{"formula": "TmCuGe", "sg": "P6_3mc", "xc": "HSE06", "remark": "other calculations of this phase find no net moment", "total magnetic moment [μB per formula unit]": 2.01}
{"formula": "Au5Hg", "sg": "C2/m", "xc": "r2SCAN", "total magnetic moment per formula unit [μB]": 0.00}
{"formula": "Mg4Pt4NiSn6", "sg": "R3m", "xc": "PBE", "net moment [μB/formula unit]": 0.00}
{"formula": "Mn2AuAl", "sg": "Pmmm", "xc": "PBEsol", "remark": "another spin order may be lower", "net moment per formula unit [μB]": 5.95}